First-principles data

crystal & symmetry & system & functional & remark & result \\
\hline
Sc3BiSbTe & C2/c & - & DFT-r2SCAN & - & computed E_g 0.00 eV \\
Ba4SrO5 & I4/m & +1.12% shear deformation between [110] and [001] & r²SCAN+D4 & without LO-TO splitting & ω_max(Γ) 311 1/cm \\
La4Ru11Rh4GeAs48 & R-3 & - & DFT-r2SCAN & - & formation energy per atom -0.55 eV/atom \\
BaGa2SiSe6 & P1 & absolute temperature 600 K & r²SCAN+rVV10 & - & phonon frequency below which 50% of the heat is carried for a grain size of 100 nm 31 1/cm; phonon frequency below which 90% of the heat is carried for a grain size of 100 nm 113 1/cm \\